C30H20Co2N6O8 [P-1]
functional: r²SCAN+rVV10
K/μ: 2.07
longitudinal wave velocity: 3.98 km s⁻¹
S-wave velocity VS: 2.16 km s⁻¹
mean sound speed: 2.41 km s⁻¹
Debye temperature: 337 K
theoretical minimum κL: 1.0 W/m-K

La3SbO7 [Cmcm]
functional: r²SCAN
K/μ: 2.04
longitudinal wave velocity: 6.14 km s⁻¹
S-wave velocity VS: 3.34 km s⁻¹
mean sound speed: 3.73 km s⁻¹
Debye temperature: 447 K
theoretical minimum κL: 1.2 W/m-K

Co₂₅Ba₆S₂₇ [P1̄]
functional: r²SCAN
K/μ: 1.58
longitudinal wave velocity: 4.29 km s⁻¹
S-wave velocity VS: 2.51 km s⁻¹
mean sound speed: 2.79 km s⁻¹
Debye temperature: 315 K
theoretical minimum κL: 0.75 W/m-K

Zr₆Ge₂Si [P6̄2m]
functional: r²SCAN
remark: metallic, and in good metals electrons carry most of the heat
K/μ: 1.71
longitudinal wave velocity: 5.88 km s⁻¹
S-wave velocity VS: 3.37 km s⁻¹
mean sound speed: 3.75 km s⁻¹
Debye temperature: 410 K
theoretical minimum κL: 0.95 W/m-K

Er₃PrS₆ [P2₁/m]
functional: r²SCAN
K/μ: 2.06
longitudinal wave velocity: 4.69 km s⁻¹
S-wave velocity VS: 2.54 km s⁻¹
mean sound speed: 2.84 km s⁻¹
Debye temperature: 296 K
theoretical minimum κL: 0.67 W/m-K

Y₆C₃Te₂ [C2/m]
functional: r²SCAN
remark: metallic, and in good metals electrons carry most of the heat
K/μ: 1.60
longitudinal wave velocity: 5.15 km s⁻¹
S-wave velocity VS: 3.01 km s⁻¹
mean sound speed: 3.33 km s⁻¹
Debye temperature: 347 K
theoretical minimum κL: 0.76 W/m-K

InBr [Cmcm]
functional: r²SCAN+rVV10
K/μ: 2.20
longitudinal wave velocity: 2.56 km s⁻¹
S-wave velocity VS: 1.36 km s⁻¹
mean sound speed: 1.52 km s⁻¹
Debye temperature: 144 K
theoretical minimum κL: 0.30 W/m-K

C₂₆H₂₂N₄O₁₀Zn₂ [P1̄]
functional: r²SCAN+rVV10
K/μ: 2.59
longitudinal wave velocity: 4.36 km s⁻¹
S-wave velocity VS: 2.20 km s⁻¹
mean sound speed: 2.46 km s⁻¹
Debye temperature: 345 K
theoretical minimum κL: 1.1 W/m-K

C13H10ClNO3S [P-1]
functional: r²SCAN+rVV10
K/μ: 2.04
longitudinal wave velocity: 3.71 km s⁻¹
S-wave velocity VS: 2.02 km s⁻¹
mean sound speed: 2.25 km s⁻¹
Debye temperature: 308 K
theoretical minimum κL: 0.91 W/m-K

Zn₂Ca₆N [Fm3̄m]
functional: r²SCAN
remark: metallic, and in good metals electrons carry most of the heat
K/μ: 1.87
longitudinal wave velocity: 4.59 km s⁻¹
S-wave velocity VS: 2.56 km s⁻¹
mean sound speed: 2.85 km s⁻¹
Debye temperature: 282 K
theoretical minimum κL: 0.60 W/m-K

Y₆TeS₁₂ [R3̄]
functional: r²SCAN
K/μ: 2.86
longitudinal wave velocity: 5.14 km s⁻¹
S-wave velocity VS: 2.51 km s⁻¹
mean sound speed: 2.82 km s⁻¹
Debye temperature: 291 K
theoretical minimum κL: 0.68 W/m-K

La2CuScS5 [Cmc21]
functional: r²SCAN
K/μ: 2.00
longitudinal wave velocity: 5.37 km s⁻¹
S-wave velocity VS: 2.94 km s⁻¹
mean sound speed: 3.28 km s⁻¹
Debye temperature: 353 K
theoretical minimum κL: 0.82 W/m-K

BiMgBa₂Sb [Cmc2₁]
functional: r²SCAN+rVV10
K/μ: 1.77
longitudinal wave velocity: 3.17 km s⁻¹
S-wave velocity VS: 1.80 km s⁻¹
mean sound speed: 2.00 km s⁻¹
Debye temperature: 176 K
theoretical minimum κL: 0.33 W/m-K

CuPd₆Y [P4/mmm]
functional: r²SCAN
remark: metallic, and in good metals electrons carry most of the heat
K/μ: 3.52
longitudinal wave velocity: 4.49 km s⁻¹
S-wave velocity VS: 2.04 km s⁻¹
mean sound speed: 2.30 km s⁻¹
Debye temperature: 273 K
theoretical minimum κL: 0.76 W/m-K

Ta3GaSi [Cmmm]
functional: r²SCAN
remark: metallic, and in good metals electrons carry most of the heat
K/μ: 1.67
longitudinal wave velocity: 5.36 km s⁻¹
S-wave velocity VS: 3.09 km s⁻¹
mean sound speed: 3.43 km s⁻¹
Debye temperature: 405 K
theoretical minimum κL: 1.0 W/m-K

Mg10AuBi4 [I4/m]
functional: r²SCAN+rVV10
remark: metallic, and in good metals electrons carry most of the heat
K/μ: 6.04
longitudinal wave velocity: 3.05 km s⁻¹
S-wave velocity VS: 1.12 km s⁻¹
mean sound speed: 1.27 km s⁻¹
Debye temperature: 127 K
theoretical minimum κL: 0.33 W/m-K

Pd₂NiK₂O₆ [C2/m]
functional: r²SCAN+U
K/μ: 2.00
longitudinal wave velocity: 5.63 km s⁻¹
S-wave velocity VS: 3.09 km s⁻¹
mean sound speed: 3.44 km s⁻¹
Debye temperature: 431 K
theoretical minimum κL: 1.2 W/m-K

C₁₄H₂₀CoN₁₀O₈ [P1̄]
functional: r²SCAN+rVV10
K/μ: 3.65
longitudinal wave velocity: 4.55 km s⁻¹
S-wave velocity VS: 2.04 km s⁻¹
mean sound speed: 2.30 km s⁻¹
Debye temperature: 332 K
theoretical minimum κL: 1.1 W/m-K

BeGeAsP [I2₁2₁2₁]
functional: r²SCAN
K/μ: 1.30
longitudinal wave velocity: 6.36 km s⁻¹
S-wave velocity VS: 3.92 km s⁻¹
mean sound speed: 4.32 km s⁻¹
Debye temperature: 486 K
theoretical minimum κL: 1.1 W/m-K

CuRh₂Sr₂Ge₃ [Amm2]
functional: r²SCAN
remark: metallic, and in good metals electrons carry most of the heat
K/μ: 1.89
longitudinal wave velocity: 4.70 km s⁻¹
S-wave velocity VS: 2.62 km s⁻¹
mean sound speed: 2.92 km s⁻¹
Debye temperature: 320 K
theoretical minimum κL: 0.75 W/m-K

Y₅La₃S₈ [R3̄m]
functional: r²SCAN
remark: metallic, and in good metals electrons carry most of the heat
K/μ: 2.08
longitudinal wave velocity: 5.46 km s⁻¹
S-wave velocity VS: 2.96 km s⁻¹
mean sound speed: 3.30 km s⁻¹
Debye temperature: 347 K
theoretical minimum κL: 0.79 W/m-K

CuAl2O4 [I41/amd]
functional: r²SCAN
K/μ: 2.28
longitudinal wave velocity: 8.38 km s⁻¹
S-wave velocity VS: 4.41 km s⁻¹
mean sound speed: 4.93 km s⁻¹
Debye temperature: 697 K
theoretical minimum κL: 2.2 W/m-K

Pa₂BaNa₂O₇ [I4/mmm]
functional: r²SCAN
K/μ: 1.93
longitudinal wave velocity: 4.84 km s⁻¹
S-wave velocity VS: 2.68 km s⁻¹
mean sound speed: 2.98 km s⁻¹
Debye temperature: 350 K
theoretical minimum κL: 0.88 W/m-K

FeGe2 [P42/mnm]
functional: r²SCAN
K/μ: 1.48
longitudinal wave velocity: 5.30 km s⁻¹
S-wave velocity VS: 3.16 km s⁻¹
mean sound speed: 3.50 km s⁻¹
Debye temperature: 408 K
theoretical minimum κL: 0.99 W/m-K

Na3Ag3W2O6F6 [R-3]
functional: r²SCAN
K/μ: 3.88
longitudinal wave velocity: 3.60 km s⁻¹
S-wave velocity VS: 1.58 km s⁻¹
mean sound speed: 1.78 km s⁻¹
Debye temperature: 223 K
theoretical minimum κL: 0.66 W/m-K

Ga₄Co₃Zr₂ [Fmmm]
functional: r²SCAN
remark: metallic, and in good metals electrons carry most of the heat
K/μ: 2.16
longitudinal wave velocity: 5.14 km s⁻¹
S-wave velocity VS: 2.75 km s⁻¹
mean sound speed: 3.07 km s⁻¹
Debye temperature: 372 K
theoretical minimum κL: 0.98 W/m-K

CsAlCl4 [Pnma]
functional: r²SCAN+rVV10
K/μ: 2.70
longitudinal wave velocity: 2.74 km s⁻¹
S-wave velocity VS: 1.36 km s⁻¹
mean sound speed: 1.53 km s⁻¹
Debye temperature: 145 K
theoretical minimum κL: 0.31 W/m-K

Sn₂AlNi₉ [P4/mmm]
functional: r²SCAN
remark: metallic, and in good metals electrons carry most of the heat
K/μ: 2.13
longitudinal wave velocity: 5.83 km s⁻¹
S-wave velocity VS: 3.13 km s⁻¹
mean sound speed: 3.50 km s⁻¹
Debye temperature: 454 K
theoretical minimum κL: 1.3 W/m-K

InCaF₅ [C2/c]
functional: r²SCAN
K/μ: 2.65
longitudinal wave velocity: 5.44 km s⁻¹
S-wave velocity VS: 2.73 km s⁻¹
mean sound speed: 3.06 km s⁻¹
Debye temperature: 360 K
theoretical minimum κL: 0.95 W/m-K

SnGaV₄N₂ [P6̄m2]
functional: r²SCAN
remark: metallic, and in good metals electrons carry most of the heat
K/μ: 1.78
longitudinal wave velocity: 5.60 km s⁻¹
S-wave velocity VS: 3.17 km s⁻¹
mean sound speed: 3.53 km s⁻¹
Debye temperature: 449 K
theoretical minimum κL: 1.2 W/m-K

AlBa₂LiS₄ [P2₁/m]
functional: r²SCAN+rVV10
K/μ: 1.95
longitudinal wave velocity: 4.68 km s⁻¹
S-wave velocity VS: 2.58 km s⁻¹
mean sound speed: 2.88 km s⁻¹
Debye temperature: 295 K
theoretical minimum κL: 0.65 W/m-K

Bi₄Y₅Te [I4/m]
functional: r²SCAN+rVV10
remark: metallic, and in good metals electrons carry most of the heat
K/μ: 1.63
longitudinal wave velocity: 3.85 km s⁻¹
S-wave velocity VS: 2.24 km s⁻¹
mean sound speed: 2.48 km s⁻¹
Debye temperature: 236 K
theoretical minimum κL: 0.47 W/m-K